Simulation summary

With r2SCAN+rVV10, we obtain for As30Te25Se45 glass (at.%) (remark: a learned potential made the glass) a density of 4.800 g/cm³, a Young's modulus of 16.075 GPa, a mean coordination of 2.363, a mean bond length of 2.517 Å and a formation energy of 0.018 eV/atom.

With Boltzmann equation in r2SCAN, we obtain for CuGaSeS (space group Cc) (temperature: 300) a mean lattice thermal conductivity at 300 K by the Boltzmann equation in r2SCAN of 7.59 W/(m K), a lattice thermal conductivity in its worst direction at 300 K by the Boltzmann equation in r2SCAN of 6.66 W/(m K), a ratio of the best direction's lattice thermal conductivity to the worst's at 300 K by the Boltzmann equation in r2SCAN of 1.31, a mean width of the phonons, as a share of their frequency, at 300 K by the Boltzmann equation in r2SCAN of 2.10 % and a share of the lattice thermal conductivity that is tunnelling between modes at 300 K by the Boltzmann equation in r2SCAN of 1.32 %.

Calculations on Li on Zn's site next to W on In's site in InGaZnO4 (space group P2/m) (an ordered alloy) with DFT (r2SCAN) yield a binding energy (positive if they attract) (Li_Zn(-1) + W_In(+2) → Li_Zn–W_In(+1)) of 0.73 eV and a binding energy (positive if they attract) (Li_Zn(-1) + W_In(+1) → Li_Zn–W_In(0)) of 0.38 eV.

Calculations on Ca3Rh(CN)3 (space group P6_3/m) with HSE06 with spin–orbit coupling yield a undoped conductivity over relaxation time (a, 900 K) of 0.0066 ×10¹⁸ per Ω m s and a undoped conductivity over relaxation time (c, 900 K) of 0.0028 ×10¹⁸ per Ω m s.